Simulation summary

When ordered AlP₀.₅As₀.₅ [P-4m2] is calculated with GW (G0W0@PBE), the computed bandgap is 2.09 eV.
We ran r2SCAN on Au₃AgRb₄ [Im-3m] and found that its computed bandgap is 0.00 eV.
We ran PBEsol on HfBa₂PoO₆ [C2/m] and found that its computed bandgap is 2.80 eV.
When ordered Cs₀.₇₅Li₀.₂₅Sn [P2₁] is calculated with HSE06, the computed bandgap is 1.49 eV.
In experiments on Si0.5Ge0.5 (alloy, amorphous), the optical gap is 1.45 eV (film, hydrogenated a-Si,Ge:H, about 50 at.% Ge, glow discharge, Tauc plot). We ran GW (G0W0@PBE) on SiGe [P-6m2] (-1.6% biaxial strain in the (0001) plane) and found that its computed bandgap is 0.76 eV.
We ran r2SCAN+U on Mn₃Rb₅F₁₄ [I4/mmm] and found that its computed bandgap is 1.63 eV.
When CdPb₃Te₄ [Pm-3m] is calculated with HSE06 with spin-orbit coupling, the computed bandgap is 0.00 eV.
We ran r2SCAN on SrTeO₃ [R3c] and found that its computed bandgap is 4.16 eV.